DFT results

Q: What does r2SCAN+U give for rhombohedral CrPoO₂ (R-3m)?
A: The magnetic moment is 0.79 μB/atom.

Task: estimate the r²SCAN result for orthorhombic Cr₃Mn₃B₈ (Pmm2).
Answer: magnetic moment 0.60 μB/atom

Q: What does r2SCAN+rVV10 give for triclinic BaCuGa (P-1)?
A: The magnetic moment is 0.12 μB/atom.

Task: estimate the r2SCAN+rVV10 result for orthorhombic NaCaSbTe₃ (Imm2).
Answer: magnetic moment 0.00 μB/atom

Task: estimate the r2SCAN+U result for rhombohedral KZn₂UCl₈ (R-3).
Answer: magnetic moment 0.25 μB/atom

Q: What does r²SCAN give for monoclinic Ba₃Cu₂PuO₉ (C2/m)?
A: The magnetic moment is 0.00 μB/atom.

Task: estimate the r2SCAN+rVV10 result for YPuTe2 (R-3m).
Answer: magnetic moment 1.46 μB/atom

Q: What does r²SCAN give for orthorhombic Fe₃Co₅ (Amm2)?
A: The magnetic moment is 2.25 μB/atom.

Task: estimate the r²SCAN result for HfZr2TiN4 (P4/mmm).
Answer: magnetic moment 0.00 μB/atom

Q: What does r2SCAN+U give for rhombohedral Y₃VO₆ (R-3) (remark: the magnetic order is undecided)?
A: The magnetic moment is 0.20 μB/atom.

Task: estimate the BLYP+SOC result for CoRu2Au (P4/mmm) (remark: doubtful).
Answer: magnetic moment 0.22 μB/atom

Task: estimate the r²SCAN result for orthorhombic KInSb₄ (Pnma).
Answer: magnetic moment 0.00 μB/atom

Q: What does PBEsol+U give for orthorhombic Sr₂CuF₆ (Cmce)?
A: The magnetic moment is 0.11 μB/atom.

Task: estimate the r²SCAN result for tetragonal Zr₂TiPd₉ (P4/mmm).
Answer: magnetic moment 0.03 μB/atom

Q: What does HSE12s give for Ni2PdO4 (Cmmm) (remark: not the ground state)?
A: The magnetic moment is 0.57 μB/atom.

Task: estimate the GGA-PBEsol result for orthorhombic NiSbO₂ (C222₁).
Answer: magnetic moment 0.26 μB/atom